Compound & Space group & Method & Remark & Result \\
\hline
tetragonal Mn2B & I4/mcm & r²SCAN & In frozen waves, with the same functional and other k-points, the mode nearest to the one at 592 cm⁻¹ lies at 619, so that frequency is doubtful & relative change in cell parameter a (%) for a relative volume change of 1% 0.31; axial strain ε$_{c}$ (%) at a volume strain of 1% 0.39 \\
Gd$_{6}$MoO$_{12}$ & R$\bar{3}$, No. 148 & r²SCAN & - & relative change in cell parameter a (%) for a relative volume change of 1% 0.33; axial strain ε$_{c}$ (%) at a volume strain of 1% 0.35 \\
AlZr$_{3}$N$_{2}$ & P6$_{3}$/mmc, No. 194 & r²SCAN & - & relative change in cell parameter a (%) for a relative volume change of 1% 0.32; axial strain ε$_{c}$ (%) at a volume strain of 1% 0.37 \\
La2Ti2O7 & Cmc21 & r²SCAN & - & relative change in cell parameter a (%) for a relative volume change of 1% 0.03; axial strain ε$_{b}$ (%) at a volume strain of 1% 0.45; axial strain ε$_{c}$ (%) at a volume strain of 1% 0.51 \\
MgHgTe2 & R3m & r2SCAN+rVV10 & - & relative change in cell parameter a (%) for a relative volume change of 1% 0.32; axial strain ε$_{c}$ (%) at a volume strain of 1% 0.37 \\
molybdenum trifluoride (MoF$_{3}$) & R$\bar{3}$c, No. 167 & r2SCAN+U & - & relative change in cell parameter a (%) for a relative volume change of 1% 0.57; axial strain ε$_{c}$ (%) at a volume strain of 1% -0.14 \\
ScV$_{2}$Ga$_{4}$ & I4/mmm, No. 139 & r²SCAN & - & relative change in cell parameter a (%) for a relative volume change of 1% 0.30; axial strain ε$_{c}$ (%) at a volume strain of 1% 0.41 \\
MgNi$_{6}$Ge$_{6}$ & P6/mmm, No. 191 & r²SCAN & - & relative change in cell parameter a (%) for a relative volume change of 1% 0.40; axial strain ε$_{c}$ (%) at a volume strain of 1% 0.20 \\
CaAl$_{2}$Si$_{2}$ & P$\bar{3}$m1, No. 164 & r²SCAN & - & relative change in cell parameter a (%) for a relative volume change of 1% 0.28; axial strain ε$_{c}$ (%) at a volume strain of 1% 0.44 \\
δ-GaSe & P63mc & r2SCAN+rVV10 & - & relative change in cell parameter a (%) for a relative volume change of 1% 0.14; axial strain ε$_{c}$ (%) at a volume strain of 1% 0.71 \\